Calculated properties

Cu4Zn4Al (I4/mmm) was studied in DFT (PBEsol), where its enthalpy of formation equals -0.08 eV per atom.